compound; symmetry; method; result
Al2Sc3N5; C2/m; LC-ωPBE; "cell volume V 201.1 Å³; number of formula units Z 2; volume per atom 10.05 Å³"
rhombohedral Ag3SbTe3; #161; r2SCAN+rVV10; cell volume V (hexagonal axes, Z = 6) 1197 Å³
orthorhombic In3Ni2Ca; #63; r2SCAN meta-GGA; cell volume V (Z = 4) 471.8 Å³
chalcopyrite AlCuS2; #122; PET-MAD-S 1.6 (machine-learned potential); "cell volume V (Z = 4) 293.8 Å³; volume per atom 18.36 Å³"
monoclinic ZrSi2O6; #15; HSE06 hybrid DFT; cell volume V (36 atoms) 463.7 Å³
Cs3AuI2; I4/mmm; MACE-MPA-0 (machine-learned potential); "cell volume V 686.1 Å³; number of formula units Z 2; volume per atom 57.17 Å³"
monoclinic V2Ca3O8; #15; r2SCAN meta-GGA; "cell volume V 668.7 Å³; number of formula units Z 4; volume per atom 12.86 Å³"
orthorhombic Ni3BaO4; #65; r2SCAN meta-GGA; "cell volume V 234.0 Å³; number of formula units Z 2"
hexagonal PtCo3Sc2; #194; r2SCAN meta-GGA; "cell volume V 176.2 Å³; number of formula units Z 2; volume per atom 14.68 Å³"
monoclinic Bi3SbTe2; #15; DFT (PBEsol); cell volume V (24 atoms) 766.6 Å³
cubic AlAgPtCo; #216; AM05; cell volume V (16 atoms) 220.7 Å³
Mg3Hf4Zr2; P-1; r2SCAN meta-GGA; "cell volume V 205.8 Å³; number of atoms in the cell 9"
BaCa2Ti3O9; Cmmm; r2SCAN meta-GGA; cell volume V (Z = 2) 357.4 Å³
monoclinic Ga3Te2; #12; r2SCAN+rVV10; "cell volume V 575.2 Å³; number of atoms in the cell 20; volume per atom 28.76 Å³"
tetragonal SnPd2Mg; #139; r2SCAN meta-GGA; cell volume V (16 atoms) 267.8 Å³
orthorhombic ordered Ga0.25Al0.75N; #38; DFT (PBEsol); cell volume V (16 atoms) 171.2 Å³